Computed values

| Compound | Space group | Case | Functional | Cubic force at classical thermal amplitudes (% of harmonic) | Percent of heat-carrying phonon scattering due to four-phonon processes | Coherence contribution to lattice thermal conductivity in percent |
|---|---|---|---|---|---|---|
| Lu2O3 | R-3c | calculated at 600 K | r2SCAN meta-GGA | 21 | 8 | 6 |